DFT results

Calculations on PbSn3Ge8 (space group Cm, no. 8) with DFT (PBEsol) yield a mean distance from Sn to its 4 nearest neighbours of 2.730 Å and a mean distance from Pb to its 4 nearest neighbours of 2.779 Å.